When amorphous Si91Al9 oxynitride with 73% N is calculated with r2SCAN+rVV10 (remark: a learned potential made the glass), the ε<sub>∞</sub> is 3.71 and the relative permittivity ε<sub>r</sub> (static) is 7.70. We ran r2SCAN+rVV10 on amorphous Al43Si21Hf18Ta18 oxide (remark: a learned potential made the glass) and found that its ε<sub>∞</sub> is 3.21 and its relative permittivity ε<sub>r</sub> (static) is 10.2. We ran r2SCAN+rVV10 on a-(Al<sub>2</sub>O<sub>3</sub>)<sub>0.754</sub>(MgO)<sub>0.246</sub> (remark: a learned potential made the glass) and found that its ε<sub>∞</sub> is 2.83 and its relative permittivity ε<sub>r</sub> (static) is 8.71. We ran r2SCAN+rVV10 on a-Ge<sub>28</sub>Te<sub>60</sub>Se<sub>12</sub> (at.%) (remark: a learned potential made the glass) and found that its ε<sub>∞</sub> is 14.4 and its relative permittivity ε<sub>r</sub> (static) is 26.8. When amorphous Zr67Ta33 oxide is calculated with r2SCAN+rVV10 (remark: a learned potential made the glass), the ε<sub>∞</sub> is 4.66 and the relative permittivity ε<sub>r</sub> (static) is 24.0. We ran r2SCAN+rVV10 on a-Si<sub>0.89</sub>Al<sub>0.11</sub>O<sub>0.669</sub>N<sub>0.851</sub> (remark: a learned potential made the glass) and found that its ε<sub>∞</sub> is 3.31 and its relative permittivity ε<sub>r</sub> (static) is 7.30. When amorphous Sn66Si27Zn7 oxide is calculated with r2SCAN+rVV10 (remark: a learned potential made the glass), the ε<sub>∞</sub> is 3.64 and the relative permittivity ε<sub>r</sub> (static) is 11.1. We ran r2SCAN+rVV10 on amorphous Ge22Se78 (remark: a learned potential made the glass) and found that its ε<sub>∞</sub> is 6.35 and its relative permittivity ε<sub>r</sub> (static) is 8.08. We ran r2SCAN+rVV10 on a-Ge<sub>37</sub>Se<sub>13</sub>S<sub>50</sub> (at.%) (remark: a learned potential made the glass) and found that its ε<sub>∞</sub> is 5.68 and its relative permittivity ε<sub>r</sub> (static) is 9.33. When amorphous Ge34Se51Te15 is calculated with r2SCAN+rVV10 (remark: a learned potential made the glass), the ε<sub>∞</sub> is 8.29 and the relative permittivity ε<sub>r</sub> (static) is 12.9.